{"formula": "Sr12(O2)13", "sg": "P-1", "xc": "r2SCAN meta-GGA", "volume of the conventional unit cell [Å³]": 557.5, "number of atoms in the cell": 38}
{"formula": "AlInPSb", "sg": "Cm", "xc": "DFT (PBEsol)", "volume of the conventional unit cell [Å³]": 427.2, "number of atoms in the cell": 16}